Computed values

Task: estimate the r²SCAN+D4 result for In3GaAs2Sb2 (space group Pmm2).
Answer: unit cell volume 238.9 Å³ and number of formula units Z 1

Q: What does SCAN+rVV10 give for YAg4Ga (space group F-43m)?
A: The cell volume V (Z = 4) is 453.8 Å³.

Q: What does PBE give for HP-Bi2O3 (space group P31c)?
A: The unit cell volume (Z = 4) is 337.4 Å³.

Task: estimate the HSE06 result for Ga4Ge2SeS (space group I-4).
Answer: unit cell volume (16 atoms) 370.7 Å³